Task: estimate the r²SCAN+rVV10 result for AgBiCl₄ (space group C2/c).
Answer: unit cell volume (24 atoms) 678.7 Å³ and volume per atom 28.28 Å³

Q: What does r2SCAN give for Mg₂₃ZnSb₄As₄N₈ (space group P4/mmm)?
A: The unit cell volume is 623.6 Å³ and the number of formula units Z is 1.

Task: estimate the PBEsol result for SrCo₂Ge₂ (space group I4/mmm).
Answer: cell volume (Z = 2) 169.4 Å³

Task: estimate the AM05 result for skutterudite LaRu₄P₁₂.
Answer: cell volume V (Z = 2) 514.1 Å³

Q: What does r²SCAN+rVV10 give for Cs₃CuS₂ (space group R3̄c)?
A: The unit cell volume (hexagonal axes) is 1365 Å³, the number of atoms in the cell is 36 and the volume per atom is 37.92 Å³.

Q: What does PBEsol give for Zn4TeSe3 (space group Cm)?
A: The volume of the conventional unit cell is 448.1 Å³ and the number of atoms in the cell is 16.

Task: estimate the PET-MAD-S 1.6 (machine-learned potential) result for PbZnSeTe (space group R3m).
Answer: unit cell volume (hexagonal axes, 12 atoms) 348.7 Å³ and volume per atom 29.06 Å³

Q: What does MACE-MPA-0 (machine-learned potential) give for B2 PdAl (space group Pm-3m)?
A: The unit cell volume (Z = 1) is 28.71 Å³.

Task: estimate the r2SCAN result for Ta₁₇Sb₃Se₄ (space group Cmm2).
Answer: volume of the unit cell 929.8 Å³ and number of atoms in the cell 48

Q: What does rev-vdW-DF2 give for ZnInCl₃ (space group P1)?
A: The volume of the unit cell is 274.3 Å³ and the number of formula units Z is 2.

Task: estimate the r2SCAN result for TaZrC (space group P3m1).
Answer: cell volume V (Z = 1) 45.98 Å³

Task: estimate the PET-OMAD-S (machine-learned potential) result for In₃GaNSb₃ (space group Pmm2).
Answer: unit cell volume 217.8 Å³ and number of atoms in the cell 8

Task: estimate the r2SCAN result for Ba₂UO₅ (space group C2/c).
Answer: volume of the conventional unit cell 584.6 Å³ and number of atoms in the cell 32

Q: What does r2SCAN give for Er₂NiCu (space group Amm2)?
A: The volume of the unit cell is 157.4 Å³ and the number of formula units Z is 2.

Q: What does r2SCAN give for Au₂GeO₃ (space group Cc)?
A: The cell volume V (24 atoms) is 368.6 Å³.

Q: What does r2SCAN give for Li₂Th₃Sb₂O₄ (space group I4/mmm)?
A: The cell volume V (22 atoms) is 407.9 Å³ and the volume per atom is 18.54 Å³.

Q: What does HSE06 give for Rh₃PdGa₂ (space group P3̄m1)?
A: The cell volume V is 82.96 Å³ and the number of formula units Z is 1.

Q: What does PBEsol give for Au2P3 (space group C2/m)?
A: The volume of the unit cell is 370.9 Å³ and the number of formula units Z is 4.

Q: What does RPBE give for ferroelectric LiTaO₃ (space group R3c)?
A: The unit cell volume (hexagonal axes) is 335.1 Å³ and the number of atoms in the cell is 30.

Task: estimate the r2SCAN result for Tb₂Cu₂Te (space group P6̄m2).
Answer: volume of the unit cell 116.1 Å³ and number of atoms in the cell 5

Task: estimate the PBEsol result for Cd₄S₃Te (space group Pmn2₁).
Answer: cell volume V 428.8 Å³ and number of formula units Z 2

Task: estimate the PBE result for ordered PbTe₀.₅S₀.₅ (space group R3̄m).
Answer: unit cell volume (hexagonal axes, 12 atoms) 370.1 Å³

Task: estimate the r2SCAN result for Lu₅ScIn₂O (space group I4mm).
Answer: unit-cell volume 407.5 Å³ and number of atoms in the cell 18

Task: estimate the WC result for Ba₂AgSb (space group R3m).
Answer: cell volume V (hexagonal axes) 503.0 Å³ and number of formula units Z 3

Task: estimate the r2SCAN result for ScZr₃C₃Sb (space group P6₃mc).
Answer: unit cell volume 248.0 Å³ and number of formula units Z 2

Task: estimate the PBEsol result for CrIr4 (space group I4/m).
Answer: unit-cell volume 135.4 Å³, number of atoms in the cell 10 and volume per atom 13.54 Å³

Task: estimate the PBE+D3 result for LiAlO₂ (space group P4₁2₁2).
Answer: volume of the unit cell (Z = 4) 166.4 Å³

Q: What does PBEsol give for Rb₃KH₄ (space group Pm3̄m)?
A: The unit cell volume is 200.9 Å³ and the number of formula units Z is 1.

Task: estimate the MACE-MPA-0+D3(BJ) (machine-learned potential) result for BiSbCl₃I₃ (space group P3).
Answer: cell volume 300.4 Å³ and number of atoms in the cell 8

Q: What does PBEsol give for Heusler Co₂MnSi?
A: The conventional cell volume is 171.8 Å³ and the number of formula units Z is 4.

Q: What does PBEsol give for Na₂CoSiO₄ (space group C2/m)?
A: The unit cell volume (Z = 2) is 153.1 Å³.

Task: estimate the r²SCAN+rVV10 result for Ta₂Te (space group P4/nmm).
Answer: unit cell volume 129.2 Å³ and number of formula units Z 2